First-principles data

| formula | space group | functional | mixing energy relative to InP and BP in the F-43m structure [meV per atom] |
|---|---|---|---|
| In3BP4 | #215 | rSCAN | 228.0 |